Task: estimate the r2SCAN meta-GGA result for orthorhombic Ag2SiO3 (silver metasilicate) (P2_12_12_1) (remark: signs depend on the cell's orientation).
Answer: e14 0.06 C m⁻², e25 -0.06 C m⁻² and e36 0.40 C m⁻²

Task: estimate the r2SCAN+rVV10 result for a Pmmn CuTe(001)/I-42m Cu2CdSnS4(001) stack.
Answer: shortest distance across the interface 2.85 Å and interface dipole Δ -0.233 eV

Q: What does r2SCAN+rVV10 give for a Pnnm RuSb2(110)/F-43m GaP(110) stack?
A: The work of separation W_sep is 0.790 J/m^2, the shortest distance across the interface is 2.52 Å and the interface dipole Δ is -0.383 eV.

Task: estimate the r2SCAN+rVV10 result for SrLaBi (I4/mmm).
Answer: unscreened Drude ħω_p 3.06 eV, smallest principal Drude plasma energy ħω_p 0.73 eV, first (lowest) plasmon energy 10.72 eV, solar energy absorption of an opaque layer 58 %, fraction of daylight transmitted by a 10-nm-thick film 39 % and energy width ΔE of the hyperbolic window 0.36 eV

Q: What does r2SCAN+rVV10 give for Sb2SeS2 (R-3m)?
A: The average Bader volume per Sb atom is 21.1 Å3, the average Bader volume per Se atom is 26.9 Å3 and the average Bader volume per S atom is 28.7 Å3.

Q: What does r2SCAN+rVV10 give for monoclinic AuSr2P (P2_1/m) (at 600 K)?
A: The phononic part of the thermal conductivity for heat flow along the crystallographic a axis is 1.0 W/m-K, the b-direction phonon thermal conductivity kph is 1.0 W/m-K and the κph ∥ c is 1.0 W/m-K.

Q: What does r2SCAN meta-GGA give for orthorhombic Cu3IrTa4 (Pmmm)?
A: The density is 15.28 g/cc, the average nearest-neighbor distance is 2.749 Å, the a is 3.844 Å, the unit cell dimension b is 3.966 Å, the lattice constant c is 7.891 Å and the mean distance d_avg of the 12 nearest atoms from the Cu site is 2.770 Å.

Q: What does DFT (PBEsol) give for the (110) surface of LaYRhCu (F-43m) (7.4 Å film)?
A: The E_vac − EF is 3.12 eV.

Q: What does r2SCAN+U give for rhombohedral Mn2Fe3NbP6O24 (R3)?
A: The C15 is -2.2 GPa.

Task: estimate the HSE06 hybrid DFT result for the (10-11) rhombohedral PdZnF6 surface (R-3) (top layer half a layer of Zn, then F, from the bulk band edges).
Answer: conduction band minimum below the vacuum level 7.41 eV

Task: estimate the r2SCAN meta-GGA result for NaEuAsS4 (Ama2) (at 300 K).
Answer: frequency at which the normalised accumulated lattice thermal conductivity reaches 50% 27 1/cm and frequency at which the normalised accumulated lattice thermal conductivity reaches 90% 88 1/cm

Q: What does r2SCAN meta-GGA give for orthorhombic Sc3LuS3O4 (Amm2)?
A: The reciprocal of the direction-averaged inverse hole effective mass is 0.681 mₑ and the frequency of the highest optical mode at Γ in the computed cell is 604.6 1/cm.

Q: What does HSE06 hybrid DFT give for tetragonal CuRbSi2 (P4_2/mmc)?
A: The density is 1.885 g/cc, the a is 6.480 Å and the average distance from the Si site to the atoms in its nearest-neighbour shell is 2.059 Å.

Task: estimate the HSE06+D3 result for monoclinic ordered In0.5Al0.5Cl3 (C2) (+1% uniaxial strain along [100]).
Answer: longest Al–neighbour distance in the first coordination sphere 2.333 Å and mean transverse strain ε_trans -0.251 %

Q: What does r2SCAN+rVV10 give for orthorhombic AgLaBaS3 (Pnma)?
A: The zz component of the Ag electric-field-gradient tensor in its principal axis system is -2.72 ×10²¹ V/m², the asymmetry parameter η of the Ag EFG tensor is 0.82, the zz component of the Ba electric-field-gradient tensor in its principal axis system is -2.14 ×10²¹ V/m², the asymmetry parameter η of the Ba EFG tensor is 0.92, the absolute value of the nuclear quadrupole coupling constant of barium is 12.2 MHz and the highest-frequency Ba NQR line is 6.91 MHz.

Q: What does r2SCAN meta-GGA give for hexagonal AlIrZr (P-62m)?
A: The E_f is -1.01 eV atom⁻¹.